crystal & symmetry & theory & r2SCAN gap with SOC [eV] \\
\hline
trigonal Hg$_3$GeTe$_2$F$_6$ & P$\bar{3}$m1, No. 164 & r2SCAN+SOC & 2.76 \\
orthorhombic MoFe$_2$P$_{12}$ & Pbcn, No. 60 & r2SCAN+SOC & 0.11 \\